| compound | space group | system | functional | remark | result |
|---|---|---|---|---|---|
| CeBi2MnO6 | R3 | - | HSE06 | - | maximum absolute local magnetic moment on Mn (atomic-sphere integration) 4.24 Bohr magnetons |
| TaBeB | I-4m2 | (116) surface plane | r2SCAN | - | surface energy σ 3.43 J/m2 |
| MgFeTi(PO4)3 | R3c | - | r²SCAN+U | - | theoretical direct band gap 2.97 eV |
| CuInSiS4 | I-4 | missing copper atom | r²SCAN with HSE06 band edges | further charges may be stable | zero-phonon line for electron capture in charge state 0 2.29 eV; lattice reorganization energy λ (e⁻ capture, initial q = 0) 0.21 eV; mean energy of the phonons coupled to electron capture by a center of charge 0 37 meV; lower-bound Huang-Rhys factor for capture of an electron by the defect with charge 0 5.8; classical barrier for nonradiative electron capture in the 0 charge state 5.11 eV; emission maximum assuming radiative electron capture by a center of charge 0 2.07 eV |
| ZnY2Pd3 | P4/mmm | -2% biaxial strain in the (001) plane | PBEsol | - | volume 18.2 Å³ per atom |
| NbNi2Zn | P4/mmm | - | r2SCAN | - | ⟨q_Bader⟩(Nb) 0.85 e; ⟨q_Bader⟩(Ni) -0.52 e; ⟨q_Bader⟩(Zn) 0.19 e |
| LiCu | Fd-3m | - | r2SCAN | - | E_f 0.01 eV atom⁻¹ |
| U2Ga3Al | P63/mmc | - | r2SCAN | - | U 6d contribution to N(EF) in states per eV per U atom 0.26; U 5f contribution to N(EF) in states per eV per U atom 0.69; Ga 4s contribution to N(EF) in states per eV per Ga atom 0.017; Ga 4p contribution to N(EF) in states per eV per Ga atom 0.079; Al 3p contribution to N(EF) in states per eV per Al atom 0.083 |
| anti-NiAs-type niobium nitride | - | - | WC | - | mean density of states in a window of roughly ±0.4 eV centred on EF 0.220 states/eV per atom |
| amorphous Al53B29Si18 oxide | - | - | r²SCAN+rVV10 | a learned potential made the glass | material density 2.643 g/cm3; Young modulus 97.050 GPa; cation coordination number (mean) 4.004; avg. bond length 1.678 Å; E_form -2.938 eV atom⁻¹ |
| GeAsTe | Pnna | - | r²SCAN+rVV10 | - | elastic tensor component C11 65.6 GPa; elastic tensor component C12 33.8 GPa; elastic tensor component C13 14.3 GPa; elastic tensor component C22 59.1 GPa; elastic tensor component C23 4.7 GPa; elastic tensor component C33 19.2 GPa |
| AgBi2F12 | P-1 | - | r²SCAN+rVV10 | - | elastic tensor component C44 12.1 GPa; elastic tensor component C55 16.7 GPa; elastic tensor component C66 4.5 GPa; elastic tensor component C14 -3.6 GPa; elastic tensor component C15 -3.6 GPa; elastic tensor component C16 0.2 GPa |